DFT results

HSE06 run on Ge impurity on the Ga site at the Au(001)/GaAs(001) interface, 1.56×10¹⁴ cm⁻² (remark: an idealized interface; the same calculation in r2SCAN failed its lab check on Si and Ge) finished: barrier height for electrons (ΦB,n) = 0.68 eV, ΦBp = 0.67 eV
r2SCAN run on Mg4In5 [I4/mmm] finished: abs. cross section per particle volume (small sphere in water, 400–700 nm) = 4.0 μm²/μm³, abs. cross section per particle volume (small sphere in water, 700–1350 nm) = 1.1 μm²/μm³
r²SCAN+rVV10 run on Ge2SiSe6 [C2/c] finished: 4s orbital population per Ge atom (occupied states) = 1.3, occupied Ge 4s band center relative to the valence band maximum = -9.64 eV, 4p orbital population per Ge atom (occupied states) = 2.3, 3p orbital population per Si atom (occupied states) = 2.3, 4p orbital population per Se atom (occupied states) = 4.4, occupied Se 4p band center relative to the valence band maximum = -2.43 eV
r2SCAN run on ordered Ga0.25Al0.75As [P-43m] finished: implicit (volume expansion) part of the temperature derivative of the energy gap at 300 K = -0.04 meV/K, implicit (lattice dilation) part of the zero-point bandgap correction = -15 meV, thermal expansion contribution to the band gap renormalization at 300 K (including zero-point expansion) = -20 meV